Sr3Au3Si (space group C2/m) by r2SCAN -> gold 5d occupation number per atom 9.8, centroid of the occupied Au 5d PDOS (EF = 0) -4.77 eV, silicon 3p occupation number per atom 3.7, centroid of the occupied Si 3p PDOS (EF = 0) -2.30 eV
tetragonal Zr5Mn4Pd (space group P4/mmm) by r2SCAN -> zirconium 4d occupation number per atom 3.2, centroid of the occupied Zr 4d PDOS (EF = 0) -1.79 eV, manganese 3d occupation number per atom 5.6, centroid of the occupied Mn 3d PDOS (EF = 0) -2.74 eV, palladium 4d occupation number per atom 9.2, centroid of the occupied Pd 4d PDOS (EF = 0) -3.66 eV
cubic TiFeNiGa (space group F-43m) by r2SCAN -> gallium 4s occupation number per atom 1.2, centroid of the occupied Ga 4s PDOS (EF = 0) -7.63 eV, gallium 4p occupation number per atom 2.8, centroid of the occupied Ga 4p PDOS (EF = 0) -3.51 eV
cubic EuPd3B (space group Pm-3m) by r2SCAN -> europium 5d occupation number per atom 1.5, centroid of the occupied Eu 5d PDOS (EF = 0) -3.56 eV, europium 4f occupation number per atom 6.8, centroid of the occupied Eu 4f PDOS (EF = 0) -0.33 eV, palladium 4d occupation number per atom 9.2, centroid of the occupied Pd 4d PDOS (EF = 0) -3.59 eV
Tm3U2O10 (space group C2/m) by r2SCAN+U -> oxygen 2p occupation number per atom 4.7, centroid of the occupied O 2p PDOS (E_VBM = 0) -3.57 eV
monoclinic Li3MnRhO6 (space group C2) by r2SCAN+U -> manganese 3d occupation number per atom 4.8, centroid of the occupied Mn 3d PDOS (E_VBM = 0) -4.37 eV, rhodium 4d occupation number per atom 6.7, centroid of the occupied Rh 4d PDOS (E_VBM = 0) -4.25 eV, oxygen 2p occupation number per atom 5.0, centroid of the occupied O 2p PDOS (E_VBM = 0) -3.23 eV
orthorhombic LiPd2O4 (space group Imma) by r2SCAN -> palladium 4d occupation number per atom 8.0, centroid of the occupied Pd 4d PDOS (E_VBM = 0) -3.96 eV, oxygen 2p occupation number per atom 4.9, centroid of the occupied O 2p PDOS (E_VBM = 0) -4.07 eV
orthorhombic Nb14MoRu (space group Cmmm) by r2SCAN -> niobium 4d occupation number per atom 4.2, centroid of the occupied Nb 4d PDOS (EF = 0) -1.78 eV, molybdenum 4d occupation number per atom 5.3, centroid of the occupied Mo 4d PDOS (EF = 0) -1.96 eV, ruthenium 4d occupation number per atom 7.2, centroid of the occupied Ru 4d PDOS (EF = 0) -2.74 eV